WMoC (I-4m2) was studied in GGA-PBEsol, where its lowest optical-branch frequency at the BZ center (negative for an imaginary mode) equals 132.6 cm-1, its phonon-limited in-plane resistivity ρab at room temperature equals 20.15 uOhm cm, its phonon-limited resistivity along the c axis at room temperature equals 25.20 uOhm cm, its electron-phonon coupling parameter equals 0.458 and its electron mean free path at room temperature equals 5.879 nm.
Within GGA-PBEsol, InN3Sc2 (No. 139) (under biaxial strain of +1.5% in the (001) plane) is found to have a lowest optical-branch frequency at the BZ center (negative for an imaginary mode) of 127.9 cm-1, a Tr(κL)/3 at room temperature of 12.71 W m⁻¹ K⁻¹, an in-plane (⊥ c) lattice thermal conductivity at room temperature of 14.00 W m⁻¹ K⁻¹ and an average κL at room temperature (isotopically pure) of 12.72 W m⁻¹ K⁻¹.